Computed values

## Sr2AuCu in P21/m
vdW-DF results
volume of the unit cell: 246.5 Å³
number of atoms in the cell: 8

## Mn2Ir2Ni5 in C2/m
MACE-MPA-0 (machine-learned potential) results
conventional cell volume (18 atoms): 220.2 Å³

## RbBeSb in P63/mmc
DFT-PBEsol results
cell volume: 174.2 Å³
number of atoms in the cell: 6

## TiF2 in R3m
r²SCAN+rVV10 results
unit-cell volume (hexagonal axes): 101.6 Å³
number of atoms in the cell: 9